r2SCAN+rVV10 gives Tl4TeBrF (#11) a field gradient Vzz (F) of -1.58 ×10²¹ V/m² and a field gradient's asymmetry (F) of 0.03. r2SCAN+rVV10 predicts that Mg7Bi3N2 (#65) has a formation energy of -0.52 eV per atom. DFT (r2SCAN) gives BaGeO3 (C2/c) an elastic constant (C46) of -3.7 GPa. r2SCAN+rVV10 predicts that CaYSi2 (#59) has a volume of 22.4 Å³ per atom. DFT (r2SCAN) gives Mg2Pd9Bi (P4/mmm) a plasma frequency of 3.89 eV, a rms Fermi velocity of 3.32 ×10⁵ m/s, a resistivity times mean free path of 13.6 ×10⁻¹⁶ Ω m², a lowest plasma frequency of 3.82 eV, a highest plasma frequency of 3.92 eV and a resistivity times mean free path along best axis of 12.7 ×10⁻¹⁶ Ω m². M06-2X gives BaSrTi2Sn4O12 (#107) (-1% biaxial strain parallel to (001)) a calculated smallest direct gap of 6.695 eV. r2SCAN and r2SCAN+rVV10 predicts that Al3AsTe3 (#8) (remark: signs depend on the cell's orientation) has an electrons' part of the Pockels coefficient (r42) of 2.82 pm/V, an electrons' part of the Pockels coefficient (r23) of 2.88 pm/V, an electrons' part of the Pockels coefficient (r31) of 1.90 pm/V, an electrons' part of the Pockels coefficient (r53) of 1.88 pm/V, an electrons' part of the Pockels coefficient (r21) of 1.35 pm/V and an electrons' part of the Pockels coefficient (r62) of 1.31 pm/V. a learned potential, on a structure that it relaxed and DFT didn't predicts that LuNiSn (#62) (partner: MgO(001)) has a work of adhesion to MgO(001) by a learned potential, on a structure that it relaxed and DFT didn't of 0.61 J/m², a wetting ratio with MgO(001) by a learned potential, on a structure that it relaxed and DFT didn't of 0.21 and an energy of the interface with MgO(001) by a learned potential, on a structure that it relaxed and DFT didn't of 2.00 J/m².